First-principles data

Crystal & Space group & Functional & Spectral position of the reflectivity minimum [nm] & Reflectance at the dip minimum [%] \\
\hline
CGa$_2$Y$_4$ & I4/mmm & DFT (r2SCAN) & 440 & 47 \\
Mg$_9$Sr$_2$Y & R$\bar{3}$m & DFT (r2SCAN) & 480 & 61 \\
C$_2$SZr$_4$ & R$\bar{3}$m & DFT (r2SCAN) & 480 & 36 \\
ScIr5P & P4/mmm & DFT (r2SCAN) & 470 & 50 \\
CP$_3$Se$_3$Y$_8$ & R$\bar{3}$m & DFT (r2SCAN) & 610 & 18 \\
Ba$_2$SrZn$_9$ & R$\bar{3}$m & DFT (r2SCAN) & 630 & 56 \\
Ac$_2$Ag$_2$In & Cmmm & DFT (r2SCAN) & 400 & 49 \\
Cu$_2$La$_2$Pd & C2/m & DFT (r2SCAN) & 480 & 42 \\
ScTaFeRu & P4mm & DFT (r2SCAN) & 580 & 50 \\
CoCuSi$_2$Y & I$\bar{4}$m2 & DFT (r2SCAN) & 500 & 40 \\
La6PSe3S2 & C2/m & r2SCAN+rVV10 & 570 & 11 \\
ordered SrHf$_{0.5}$Zr$_{0.5}$As$_2$ & P2/m & DFT (r2SCAN) & 440 & 26 \\
La6In5Al & Immm & DFT (r2SCAN) & 630 & 56 \\
Ge$_2$In$_3$PtSc$_3$ & P$\bar{6}$2m & DFT (r2SCAN) & 510 & 47 \\
C$_2$PSiZr$_4$ & P$\bar{6}$m2 & DFT (r2SCAN) & 420 & 42 \\
Ag$_2$CoLa$_6$Ni & R$\bar{3}$ & DFT (r2SCAN) & 420 & 46 \\